Computed values

Compound, Method, Remark, Result
amorphous (Hf₀.₅₅Zr₀.₂₉Si₀.₁₆)O₂, r2SCAN with HSE06's shift, a learned potential made the glass, theoretical Tauc gap 5.349 eV; refractive index at 633 nm 2.048
amorphous Hf63Al23Zr14 oxide, r2SCAN with HSE06's shift, a learned potential made the glass, theoretical Tauc gap 5.443 eV; refractive index at 633 nm 2.028
amorphous Al₁₉.₉Si₁₁.₄B₉.₄O₄₄.₅N₁₄.₈, r2SCAN with HSE06's shift, a learned potential made the glass, theoretical Tauc gap 5.434 eV; refractive index at 633 nm 1.706
amorphous Ge10Se76S14, r2SCAN with HSE06's shift, "a learned potential made the glass; this method failed a lab check: Tauc gap, between like materials", theoretical Tauc gap 1.664 eV
amorphous tantalum niobium lanthanum oxide (Ta₀.₆₇Nb₀.₂₄La₀.₀₉O₂.₄₁), r2SCAN with HSE06's shift, a learned potential made the glass, theoretical Tauc gap 4.397 eV; refractive index at 633 nm 2.176
amorphous silicon calcium aluminum oxide (Si₀.₄₃Ca₀.₃₉Al₀.₁₈O₁.₅₂), r2SCAN with HSE06's shift, a learned potential made the glass, theoretical Tauc gap 6.388 eV; refractive index at 633 nm 1.623
amorphous In66Sn24W10 oxide, r2SCAN with HSE06's shift, a learned potential made the glass, theoretical Tauc gap 2.727 eV; refractive index at 633 nm 2.088
amorphous Ca₂₂.₆Si₂₂.₆O₂₈.₅N₂₆.₃, r2SCAN with HSE06's shift, a learned potential made the glass, theoretical Tauc gap 4.546 eV; refractive index at 633 nm 1.879
amorphous Si64Na27P9 oxide, r2SCAN with HSE06's shift, a learned potential made the glass, theoretical Tauc gap 6.449 eV; refractive index at 633 nm 1.481
amorphous Ta61Hf39 oxide, r2SCAN with HSE06's shift, a learned potential made the glass, theoretical Tauc gap 4.69 eV; refractive index at 633 nm 2.060
amorphous Ta-Al-O (cation ratio Ta:Al = 94:6), r2SCAN with HSE06's shift, a learned potential made the glass, theoretical Tauc gap 4.70 eV; refractive index at 633 nm 2.096